K2Ag2NiCl6 in C2/m by r2SCAN+U+rVV10 => M_tot per f.u. 2.00 Bohr magnetons
TlMnSe₂ in R-3m by r2SCAN => M_tot per f.u. 4.06 Bohr magnetons